Sr2LaTaO6 (I4/m) by r2SCAN meta-GGA => cell volume 304.2 Å³, number of atoms in the cell 20
In3Al2P5 (#119) by r2SCAN+D3(BJ)-ATM => cell volume (20 atoms) 465.9 Å³, volume per atom 23.30 Å³
MgAs4O8 (#2) by HSE06 hybrid DFT (remark: doubtful: it relaxed to a cell whose proportions differ from the given one's by over 8%) => cell volume 210.0 Å³, number of atoms in the cell 13
Sr2RhCdN (P4/mmm) by MACE-MPA-0 (machine-learned potential) => cell volume 119.2 Å³, number of formula units Z 1